{"compound": "Mn2Pd9Cu", "space_group": "P4/mmm", "method": "DFT-r2SCAN", "elastic constant (C11) [GPa]": 209, "elastic constant (C12) [GPa]": 143, "elastic constant (C13) [GPa]": 147, "elastic constant (C33) [GPa]": 211, "elastic constant (C44) [GPa]": 80.6, "elastic constant (C66) [GPa]": 76.9}
{"compound": "TiTaWRu", "space_group": "#99", "method": "DFT-r2SCAN", "elastic constant (C11) [GPa]": 375, "elastic constant (C12) [GPa]": 193, "elastic constant (C13) [GPa]": 154, "elastic constant (C33) [GPa]": 399, "elastic constant (C44) [GPa]": 91.8, "elastic constant (C66) [GPa]": 88.3}
{"compound": "MoRh2Zn2", "space_group": "#65", "method": "DFT-r2SCAN", "remark": "elastically unstable", "elastic constant (C11) [GPa]": 336, "elastic constant (C12) [GPa]": 116, "elastic constant (C13) [GPa]": 70.5, "elastic constant (C22) [GPa]": 220, "elastic constant (C23) [GPa]": 107, "elastic constant (C33) [GPa]": 310}
{"compound": "Ca2Ni3", "space_group": "#64", "method": "DFT-r2SCAN", "elastic constant (C44) [GPa]": 34.9, "elastic constant (C55) [GPa]": 52.0, "elastic constant (C66) [GPa]": 27.1}
{"compound": "La4RhO7", "space_group": "#12", "method": "DFT-r2SCAN", "elastic constant (C46) [GPa]": -20.8}
{"compound": "CdBeTe2", "space_group": "#122", "method": "r2SCAN+rVV10 and r2SCAN", "elastic constant (C11) [GPa]": 76.2, "elastic constant (C12) [GPa]": 40.9, "elastic constant (C13) [GPa]": 40.0, "elastic constant (C33) [GPa]": 66.2, "elastic constant (C44) [GPa]": 31.8, "elastic constant (C66) [GPa]": 32.4}
{"compound": "SrCaPtAu", "space_group": "#38", "method": "DFT-r2SCAN", "elastic constant (C44) [GPa]": 22.6, "elastic constant (C55) [GPa]": 30.4, "elastic constant (C66) [GPa]": 33.7}
{"compound": "Sr2La6Cu3IrO16", "space_group": "#12", "method": "DFT-r2SCAN", "elastic constant (C11) [GPa]": 201, "elastic constant (C12) [GPa]": 101, "elastic constant (C13) [GPa]": 88.7, "elastic constant (C22) [GPa]": 211, "elastic constant (C23) [GPa]": 102, "elastic constant (C33) [GPa]": 217}
{"compound": "Y2Ir2Al", "space_group": "#15", "method": "DFT-r2SCAN", "elastic constant (C46) [GPa]": -0.7}
{"compound": "BaRh2In5", "space_group": "Immm", "method": "DFT-r2SCAN", "elastic constant (C11) [GPa]": 82.7, "elastic constant (C12) [GPa]": 54.1, "elastic constant (C13) [GPa]": 35.5, "elastic constant (C22) [GPa]": 112, "elastic constant (C23) [GPa]": 57.1, "elastic constant (C33) [GPa]": 80.8}
{"compound": "Ag2CdSnSe3S", "space_group": "Cm", "method": "r2SCAN+rVV10", "elastic constant (C11) [GPa]": 75.4, "elastic constant (C12) [GPa]": 35.5, "elastic constant (C13) [GPa]": 47.5, "elastic constant (C22) [GPa]": 76.1, "elastic constant (C23) [GPa]": 49.0, "elastic constant (C33) [GPa]": 65.6}
{"compound": "Ba2Mn3Bi2O2", "space_group": "#139", "method": "DFT-r2SCAN", "elastic constant (C11) [GPa]": 97.7, "elastic constant (C12) [GPa]": 47.3, "elastic constant (C13) [GPa]": 32.1, "elastic constant (C33) [GPa]": 68.2, "elastic constant (C44) [GPa]": 36.9, "elastic constant (C66) [GPa]": 47.7}
{"compound": "Co2(PO4)Cl", "space_group": "#15", "method": "r2SCAN+U", "elastic constant (C11) [GPa]": 178, "elastic constant (C12) [GPa]": 90.0, "elastic constant (C13) [GPa]": 64.0, "elastic constant (C22) [GPa]": 158, "elastic constant (C23) [GPa]": 80.7, "elastic constant (C33) [GPa]": 134}
{"compound": "Y4Pt5Zn", "space_group": "#12", "method": "DFT-r2SCAN", "elastic constant (C11) [GPa]": 146, "elastic constant (C12) [GPa]": 106, "elastic constant (C13) [GPa]": 85.8, "elastic constant (C22) [GPa]": 177, "elastic constant (C23) [GPa]": 116, "elastic constant (C33) [GPa]": 169}
{"compound": "Co3Cr4(PO4)6", "space_group": "#2", "method": "r2SCAN+U", "elastic constant (C45) [GPa]": -1.2, "elastic constant (C46) [GPa]": -1.4, "elastic constant (C56) [GPa]": 1.8}
{"compound": "FeIn3Ti2O10", "space_group": "P21", "method": "r2SCAN+U", "elastic constant (C46) [GPa]": -1.9}